1. amorphous Si60C40 at 2.417 g/cm³: r²SCAN with HSE06's shift (remark: a learned potential made the glass; this method failed a lab check: refractive index) n(633 nm) 3.299
2. amorphous C35H28Si27O10 at 2.338 g/cm³: r²SCAN with HSE06's shift (remark: a learned potential made the glass; this method failed a lab check: refractive index) n(633 nm) 2.165
3. amorphous 41.8In$_2$O$_3$–41.1SiO$_2$–17SnO$_2$ (mol%): r²SCAN with HSE06's shift (remark: a learned potential made the glass) n(633 nm) 1.895
4. amorphous In89Si11 oxide: r²SCAN with HSE06's shift (remark: a learned potential made the glass) n(633 nm) 2.047
5. amorphous 52.4SnO$_2$–22Ga$_2$O$_3$–25.6SiO$_2$ (mol%): r²SCAN with HSE06's shift (remark: a learned potential made the glass) n(633 nm) 1.886
6. amorphous In67Ga33 oxide: r²SCAN with HSE06's shift (remark: a learned potential made the glass) n(633 nm) 2.074
7. amorphous 24.2Al$_2$O$_3$–46ZnO–29.8SiO$_2$ (mol%): r²SCAN with HSE06's shift (remark: a learned potential made the glass) n(633 nm) 1.694
8. amorphous 36.4Ga$_2$O$_3$–37.8ZnO–22.4SnO$_2$–3.5In$_2$O$_3$ (mol%): r²SCAN with HSE06's shift (remark: a learned potential made the glass) n(633 nm) 1.972
9. amorphous Si76N24 at 2.463 g/cm³: r²SCAN with HSE06's shift (remark: a learned potential made the glass; this method failed a lab check: refractive index) n(633 nm) 3.666
10. amorphous 77.3ZnO–16Ga$_2$O$_3$–6.7In$_2$O$_3$ (mol%): r²SCAN with HSE06's shift (remark: a learned potential made the glass) n(633 nm) 2.035
11. amorphous 58.4ZnO–24.2In$_2$O$_3$–17.4SnO$_2$ (mol%): r²SCAN with HSE06's shift (remark: a learned potential made the glass) n(633 nm) 2.126
12. amorphous Sn76Ga16Hf8 oxide: r²SCAN with HSE06's shift (remark: a learned potential made the glass) n(633 nm) 2.074
13. amorphous 53.7In$_2$O$_3$–26ZnO–8.9Ga$_2$O$_3$–11.4SnO$_2$ (mol%): r²SCAN with HSE06's shift (remark: a learned potential made the glass) n(633 nm) 2.115
14. amorphous 23.1In$_2$O$_3$–39.2SnO$_2$–16.8Al$_2$O$_3$–21MgO (mol%): r²SCAN with HSE06's shift (remark: a learned potential made the glass) n(633 nm) 1.948
15. amorphous Si$_{64}$N$_{16}$H$_{15}$O$_5$ (mass density 2.135 g cm⁻³): r²SCAN with HSE06's shift (remark: a learned potential made the glass; this method failed a lab check: refractive index) n(633 nm) 3.238
16. amorphous 77.3SnO$_2$–17.8In$_2$O$_3$–4.9Ga$_2$O$_3$ (mol%): r²SCAN with HSE06's shift (remark: a learned potential made the glass) n(633 nm) 2.091